First-principles data

tetragonal NbTiN₂ in P4/mmm | r2SCAN | unit cell volume (Z = 1) 40.64 Å³ | volume per atom 10.16 Å³
trigonal Re₂W₂S₅Te₃ in P3m1 | r2SCAN+D3(BJ) | unit cell volume 239.6 Å³ | number of formula units Z 1 | volume per atom 19.96 Å³
trigonal V₂TiBaO₈ in P-3m1 | r2SCAN | unit cell volume (12 atoms) 186.8 Å³
monoclinic La₄Sb₃Te in P2/c | r2SCAN+rVV10 | unit cell volume (16 atoms) 552.8 Å³
hexagonal Al₆Th₂Tb in P6/mmm | r2SCAN | unit cell volume (18 atoms) 404.5 Å³
NaLiTiF6 in P312 | r2SCAN | unit cell volume 102.4 Å³ | number of formula units Z 1
RbKCdTe in F-43m | HSE06 | unit cell volume 633.5 Å³ | number of atoms in the cell 16
NaBH4 in P42/nmc | r2SCANh | unit cell volume 106.9 Å³ | number of formula units Z 2
MnNiB2P2 in Pm | MACE-MPA-0 (machine-learned potential) | unit cell volume (6 atoms) 63.19 Å³
hexagonal InPt₂ in P6₃/mmc | OFR2 | unit cell volume 100.3 Å³ | number of atoms in the cell 6
rhombohedral ordered Ba₀.₂Sr₀.₈MnO₃ in R-3m | PBE+U | unit cell volume (hexagonal axes, 75 atoms) 891.8 Å³
CoNi4Pd3 in Cmmm | r2SCAN | unit cell volume 198.2 Å³ | number of atoms in the cell 16 | volume per atom 12.39 Å³
monoclinic GdAtCl₂ in C2/m | r2SCAN+rVV10 | unit cell volume 576.0 Å³ | number of atoms in the cell 16 | volume per atom 36.00 Å³
Ca2ZnIn2 in C2/m | PBEsol | unit cell volume (Z = 4) 517.3 Å³
tetragonal Ag₃Ba₂Se₂Te₂ in I4/mmm | PBEsol | unit cell volume (18 atoms) 520.5 Å³
monoclinic ZnMg₅O₆ in P2/m | PET-OMat-S (machine-learned potential) | unit cell volume (12 atoms) 116.8 Å³
tetragonal CaB₂C₂ in I4/mcm | r2SCAN+rVV10 | unit cell volume 209.4 Å³ | number of atoms in the cell 20
orthorhombic AgCaAsO₄ in Pnma | r2SCAN | unit cell volume (28 atoms) 413.6 Å³
Ag3AlGa2O6 in C2/m | r2SCAN | unit cell volume (24 atoms) 279.5 Å³ | volume per atom 11.64 Å³
TlHfSe2Cl in P21/m | PET-MAD-S 1.6 (machine-learned potential) | unit cell volume (10 atoms) 290.9 Å³
orthorhombic Fe₄Sc₂SiGeC₂ in Amm2 | PBEsol | unit cell volume 241.8 Å³ | number of formula units Z 2
monoclinic Ti₅Na₂O₁₁ in C2/m | r2SCAN | unit cell volume (72 atoms) 860.4 Å³
monoclinic Pd₃Ti₂ in C2/m | r2SCAN | unit cell volume 153.0 Å³ | number of atoms in the cell 10
tetragonal GaAlMnTi in I4/mmm | PBEsol | unit cell volume 224.5 Å³ | number of atoms in the cell 16 | volume per atom 14.03 Å³